DFT (r2SCAN) predicts that Sr3Mg2Sn4 (C2/m) has a computed E<sub>gap</sub> of 0.00 eV.

r2SCANh gives TlCu<sub>2</sub>NbS<sub>4</sub> (Ama2) a computed E<sub>gap</sub> of 2.44 eV.

hybrid DFT (HSE06) predicts that Ba<sub>2</sub>CuUO<sub>6</sub> (I4/m) has a computed E<sub>gap</sub> of 3.16 eV.

hybrid DFT (HSE06) predicts that Bi<sub>5</sub>CoFe<sub>4</sub>O<sub>15</sub> (P1) has a computed E<sub>gap</sub> of 3.11 eV.